When interfacial F interstitial, Er3Si5(0001) on Si(111) (at a coverage of 1.3 × 10¹⁴ atoms cm⁻²) is calculated with DFT-HSE06 (remark: an idealized interface; the same calculation in r2SCAN failed its lab check), the segregation energy (from the interior of Si) is -3.49 eV, the segregation energy (from the interior of Er3Si5) is -1.12 eV and the partition energy (inside Er3Si5 less inside Si) is -2.37 eV.
When Sb replacing N at the interface between In0.25Ga0.75N and the GaN(0001) substrate (at a coverage of 0.71 × 10¹⁴ atoms cm⁻²) is calculated with DFT-r2SCAN, the segregation energy (from the interior of GaN) is -0.84 eV and the segregation energy (from the interior of In0.25Ga0.75N) is 0.00 eV.
When In in place of Si at the interface of β-Si3N4 on Si(111) (1.95×10¹⁴ per cm²) is calculated with DFT-HSE06 (remark: the reference site may not be converged; an idealized interface; this method failed its lab check), the segregation energy (from the interior of Si) is -0.84 eV.
When interstitial H at the GaAs/Ge(001) interface (at a coverage of 1.55 × 10¹⁴ atoms cm⁻²) is calculated with DFT-HSE06 (remark: another sort of site lies lower), the segregation energy (from the interior of Ge) is -0.13 eV, the segregation energy (from the interior of GaAs) is -0.45 eV and the partition energy (inside GaAs less inside Ge) is 0.33 eV.
We ran DFT-r2SCAN on interfacial carbon impurity on silicon lattice sites, TiSi(001) on Si(111) (at a coverage of 1.95 × 10¹⁴ atoms cm⁻²) (remark: another sort of site lies lower; the contact is strongly strained; a lone dopant may differ; an idealized interface; this method failed its lab check) and found that its segregation energy (from the interior of Si) is -1.07 eV, its segregation energy (from the interior of TiSi) is -1.76 eV and its partition energy (inside TiSi less inside Si) is 0.69 eV.
When Ge→S substitution at the NiGe(001)/Ge(001) junction interface (at a coverage of 1.03 × 10¹⁴ atoms cm⁻²) is calculated with DFT-HSE06 (remark: the contact is strongly strained; the reference site may not be converged; an idealized interface; the same calculation in r2SCAN failed its lab check), the segregation energy (from the interior of Ge) is -2.18 eV, the segregation energy (from the interior of NiGe) is -1.05 eV and the partition energy (inside NiGe less inside Ge) is -1.13 eV.
We ran DFT-r2SCAN on the Ge/Si(111) heterojunction with In on an interfacial Ge or Si site (at a coverage of 1.95 × 10¹⁴ atoms cm⁻²) and found that its segregation energy (from the interior of Si) is -0.42 eV, its segregation energy (from the interior of Ge) is 0.05 eV and its partition energy (inside Ge less inside Si) is -0.47 eV.
We ran DFT-HSE06 on interstitial O at the Si0.5Ge0.5/Si(111) interface (at a coverage of 1.95 × 10¹⁴ atoms cm⁻²) (remark: the alloy is an ordered stand-in) and found that its segregation energy (from the interior of Si) is -0.30 eV, its segregation energy (from the interior of Si0.5Ge0.5) is 0.02 eV, its partition energy (inside Si0.5Ge0.5 less inside Si) is -0.32 eV and its shift of the band offsets (Si0.5Ge0.5 less Si) is -0.02 eV.
We ran DFT-r2SCAN on B in place of Si at the interface of WSi2(110) on Si(001) (0.56×10¹⁴ per cm²) (remark: the reference site may not be converged; an idealized interface; this method failed its lab check) and found that its segregation energy (from the interior of Si) is -1.12 eV and its segregation energy (from the interior of WSi2) is -1.74 eV.